First-principles data

At the r2SCAN level, the Ca-Au-Sn compound Ca3Au3Sn2 [Cmcm, #63] shows a CIE 1976 lightness of 80, a CIELAB a* of -1, a b* of 5 and a metric chroma C*_ab of 5. At the r2SCAN level, the Cr-Ni compound CrNi5 [P-62m, #189] shows a CIE 1976 lightness of 84, a CIELAB a* of 3, a b* of 4 and a metric chroma C*_ab of 5. According to r2SCAN, PrCuSb2 [P4/nmm] has a CIE 1976 lightness of 74, a CIELAB a* of 2, a b* of 1 and a metric chroma C*_ab of 2. At the r2SCAN level, Ta5GaSn2 [I4/mcm] shows a CIE 1976 lightness of 76, a CIELAB a* of 2, a b* of 2 and a metric chroma C*_ab of 3. At the r²SCAN+rVV10 level, La4GeAs2Te [P2/m, #10] shows a CIE 1976 lightness of 63, a CIELAB a* of -1, a b* of -1 and a metric chroma C*_ab of 2. According to r2SCAN, WRhIr4 [Cmmm] has a CIE 1976 lightness of 86, a CIELAB a* of 0.00, a b* of 2 and a metric chroma C*_ab of 2. According to r2SCAN, the La-In-Ga compound La2In3Ga [Pmm2, #25] has a CIE 1976 lightness of 72, a CIELAB a* of 5, a b* of -4 and a metric chroma C*_ab of 6. According to r²SCAN+rVV10, the dysprosium antimonide Dy4Sb3 [I-43d, #220] has a CIE 1976 lightness of 66, a CIELAB a* of 5, a b* of -3 and a metric chroma C*_ab of 6. According to r2SCAN, the gold gallium germanide Au7GaGe2 [Cmmm, #65] has a CIE 1976 lightness of 83, a CIELAB a* of -1, a b* of 4 and a metric chroma C*_ab of 4. At the r2SCAN level, the yttrium platinum silicide YPt3Si [I4mm, #107] shows a CIE 1976 lightness of 78, a CIELAB a* of 1, a b* of -1 and a metric chroma C*_ab of 1. At the r2SCAN level, the Sr-Pt compound SrPt [Cmcm, #63] shows a CIE 1976 lightness of 70, a CIELAB a* of 3, a b* of -5 and a metric chroma C*_ab of 6. At the r2SCAN level, the nickel zinc germanide Ni6Zn5Ge [Immm, #71] shows a CIE 1976 lightness of 79, a CIELAB a* of 2, a b* of 14 and a metric chroma C*_ab of 14. At the r2SCAN level, Ir3Te2Se6 [R-3, #148] shows a CIE 1976 lightness of 71, a CIELAB a* of 2, a b* of -4 and a metric chroma C*_ab of 5. At the r2SCAN level, the Zr-Pt compound ZrPt [Pnma, #62] shows a CIE 1976 lightness of 76, a CIELAB a* of -1, a b* of 6 and a metric chroma C*_ab of 6. At the r2SCAN level, the strontium ruthenium phosphide SrRu2P2 [I4/mmm, #139] shows a CIE 1976 lightness of 69, a CIELAB a* of 7, a b* of -4 and a metric chroma C*_ab of 8. According to r2SCAN, the yttrium copper silicide YCu2Si2 [I4/mmm, #139] has a CIE 1976 lightness of 75, a CIELAB a* of 4, a b* of 0.00 and a metric chroma C*_ab of 4. According to r2SCAN, Nb5Ge3C [P63/mcm, #193] has a CIE 1976 lightness of 77, a CIELAB a* of 2, a b* of 5 and a metric chroma C*_ab of 5. At the r2SCAN level, β-LiPb [Pm-3m, #221] shows a CIE 1976 lightness of 99, a CIELAB a* of 0.00, a b* of 1 and a metric chroma C*_ab of 1. At the r2SCAN level, LaAg3Al [I4mm] shows a CIE 1976 lightness of 84, a CIELAB a* of -1, a b* of 8 and a metric chroma C*_ab of 8. According to r2SCAN, the Y-Mn-Ga-Al compound YMn4Ga4Al4 [I4/mmm, #139] has a CIE 1976 lightness of 74, a CIELAB a* of 1, a b* of -1 and a metric chroma C*_ab of 2. At the r2SCAN level, SrScMg2In4 [R-3m] shows a CIE 1976 lightness of 82, a CIELAB a* of -3, a b* of 2 and a metric chroma C*_ab of 4. At the r2SCAN level, the Rh-Ga-Al compound Rh2GaAl [P4/mmm, #123] shows a CIE 1976 lightness of 71, a CIELAB a* of 3, a b* of -3 and a metric chroma C*_ab of 4. According to r2SCAN, the hafnium indium antimonide Hf6In5Sb [Cmmm, #65] has a CIE 1976 lightness of 77, a CIELAB a* of 0.00, a b* of 3 and a metric chroma C*_ab of 3. At the r2SCAN level, the Mg-In-Ga compound MgInGa4 [Immm, #71] shows a CIE 1976 lightness of 90, a CIELAB a* of 0.00, a b* of -4 and a metric chroma C*_ab of 4.